Simulation summary

At the HISS level, Hf4Zr2TiCrN4 [Imm2] shows a net spin moment of 0.19 μB per atom.
According to DFT-r2SCAN, orthorhombic Ni1 Pu1 Rb1 S3 [Cmcm, #63] has a Vzz(Rb) of 2.46 ×10²¹ V/m², a quadrupole asymmetry parameter for rubidium of 0.76, a Rb quadrupolar coupling constant CQ (absolute value) of 7.93 MHz, a Rb NQR frequency ν_NQR (highest line) of 4.33 MHz, a Vzz(Ni) of -11.0 ×10²¹ V/m² and a quadrupole asymmetry parameter for nickel of 0.35.
At the PET-OMat-S (machine-learned potential) level, CrB-type ScSi [Cmcm] (at 5 GPa) shows a minimum optical phonon frequency ω_min at the Γ point (imaginary modes negative) of 191.3 cm-1.
According to DFT-r2SCAN, B2 YPd has a reflectance at 450 nm of 34 %, a reflectance at 550 nm of 48 %, a reflectance at 633 nm of 61 % and a reflectance at 650 nm of 61 %.
At the DFT-r2SCAN level, monoclinic Pd3 Sb2 Sr2 [C2/m, #12] shows a formation energy from the elements of -0.80 eV atom⁻¹.
At the r²SCAN+rVV10 level, Tm2GeI2 [R-3m] (remark: 4f levels left out) shows a formation energy relative to the convex hull of 0.0 meV/atom, a D_calc of 7.10 g/cm³ and a DFT+SOC formation energy of -1.389 eV atom⁻¹.
According to r²SCAN+U, orthorhombic Ni1 O4 Rh1 [Cmmm, #65] has a formation energy from the elements of -0.85 eV atom⁻¹.
At the HSEsol+SOC level, the monoclinic N2 S1 Te2 Y4(110) surface [C2/m, #12] (film thickness 11.1 Å) shows a surface ionization energy of 5.22 eV.